Compound & Space group & Theory & Net moment with spins free to turn [μB per formula unit] \\
\hline
CsFe₃O₆Tl₂ & P321, trigonal & r2SCAN+rVV10, by a search for non-collinear orders & 0.00 \\
Fe₃Li₄Na₉O₂₇Ti₅Zr₃ & P1, triclinic & r2SCAN, by a search for non-collinear orders & 0.00 \\
Ag₄F₁₄Fe₃Li & R-3m, rhombohedral & r2SCAN, by a search for non-collinear orders & 0.00 \\